Computed values

LuYO3 in P3m1 by HSE06@PBE -> calculated energy gap 6.12 eV